Simulation summary

Task: estimate the r2SCAN+U result for a (1 0 1)-oriented surface of CsBa2Cr2F11 in I4/mmm, No. 139 (remark: may be polar).
Answer: surface energy σ 0.55 J m⁻²

Q: What does PET-OMat-S (machine-learned potential) give for the (100) surface of Sc5Fe in C2/m (20.4 Å film)?
A: The surface energy σ is 0.78 J m⁻².

Q: What does MS-PBEl give for a (1 0 0)-oriented surface of iridium diboride in Pmmn, No. 59 (7.8 Å film)?
A: The surface energy σ is 1.99 J m⁻².

Q: What does DFT-r2SCAN give for a (1 1 0)-oriented surface of SrPd in Cmcm, No. 63 (Sr-terminated, with Pd beneath)?
A: The surface energy σ is 0.85 J m⁻².

Task: estimate the DFT-r2SCAN result for a (1 0 1)-oriented surface of TiRh in P4/mmm, No. 123 (TiRh-terminated, with TiRh beneath).
Answer: surface energy σ 1.76 J m⁻²

Q: What does BEEF-vdW give for a (10-10)-oriented surface of MgCuP in P-62m, No. 189 (21.7 Å film) (remark: doubtful: it includes the strain energy of another functional's geometry)?
A: The surface energy σ is 1.06 J m⁻².

Q: What does r2SCAN+rVV10 give for the (211) surface of Cs2HgTe in Fm-3m (remark: perhaps lowered by a distortion)?
A: The surface energy σ is 0.32 J m⁻².

Q: What does DFT-r2SCAN give for a (1 1 0)-oriented surface of Cr2GeO6 in Cmmm, No. 65?
A: The surface energy σ is 1.20 J m⁻².

Q: What does r2SCAN+rVV10 give for a (1 3 1)-oriented surface of KLu2CuSe4 in Cmcm, No. 63?
A: The surface energy σ is 0.69 J m⁻².

Task: estimate the DFT-r2SCAN result for a (1 0 0)-oriented surface of half-Heusler MgCuBi in F-43m, No. 216.
Answer: surface energy σ 0.75 J m⁻²

Q: What does DFT-PBEsol give for a (1 3 1)-oriented surface of CrB-type tantalum monoboride?
A: The surface energy σ is 3.80 J m⁻².

Q: What does r2SCAN+rVV10 give for the (101) surface of In2GeTe in I-42d (ending in half a plane of In over Te)?
A: The surface energy σ is 0.73 J m⁻².